crystal & space group & case & theory & remark & result \\
\hline
rhombohedral Rh₃Li₂ & R3̄m, rhombohedral & - & PBEsol & - & density of states within about 0.2 eV of the Fermi energy 0.944 states/eV per atom \\
tetragonal LiCmTiO₄ & P4/nmm, tetragonal & - & r2SCAN shifted to the HSE06 gap & - & n_o(589 nm) 2.15; c-axis refractive index at 589 nm 2.16 \\
orthorhombic silver aluminium oxide & Pna2₁, orthorhombic & conduction electrons & HSE06 with spin–orbit coupling & - & Seebeck coefficient α for a doping density of 1e+18/cm³ at 900 K -517 μV/K; Seebeck coefficient α for a doping density of 1e+19/cm³ at 900 K -321 μV/K; Seebeck coefficient α for a doping density of 1e+20/cm³ at 900 K -142 μV/K \\
Ba5Sn3 & I4/mcm & holes & r2SCAN with spin–orbit coupling & The undoped crystal's own electrons and holes change the coefficient by 10 μV/K or more up to 10²⁰ per cm³ at 300 K, up to 10²⁰ at 600 K and up to 10²¹ at 900 K, and the second set's often at heavier doping and lower temperature too. Those values hang on the overlap, and on giving electrons and holes the same relaxation time. r2SCAN can close a real gap. HSE06 gives these bands no gap & maximum S²σ/τ at 300 K 3.4 ×10¹⁰ W/(m K² s); maximum S²σ/τ at 600 K 6.3 ×10¹⁰ W/(m K² s); maximum S²σ/τ at 900 K 4.6 ×10¹⁰ W/(m K² s) \\
tetragonal Ti₆NiCu & I4/mmm, tetragonal & - & r2SCAN & - & size of the Cu NMR quadrupolar coupling C_Q 14.6 MHz; highest Cu NQR frequency 7.28 MHz \\
orthorhombic platinum disulphide & Pbca, orthorhombic & - & r2SCAN+rVV10 & - & C44 0.2 GPa; C55 2.6 GPa; C66 81.3 GPa \\
monoclinic PdAuTeO₆ & C2/c, monoclinic & evaluated at temperature T = 600 K & r2SCAN & - & lattice contribution to the thermal conductivity along a within one grain of size 100 nm 4.6 W/mK; lattice thermal conductivity along the b axis within a single 100 nm grain 4.6 W/mK; grain-interior phonon thermal conductivity parallel to c at 100 nm grain size 2.1 W/mK \\
V/InAs(110) & - & - & r2SCAN with HSE06 band edges & this method failed a lab check: a barrier's change between two contacts on one III–V crystal; this method failed a lab check: a barrier's change between two nitrides or other such compounds on Si or Ge & barrier height Φ_Bn -0.371 eV; barrier height Φ_Bp 0.620 eV \\